compound; space group; theory; result
trigonal CsCo20Ge6; P-3m1; r²SCAN; cell volume per atom 13.5 Å³/atom
orthorhombic BeBrCl; Ima2; r2SCAN+rVV10; bulk modulus B_0 12 GPa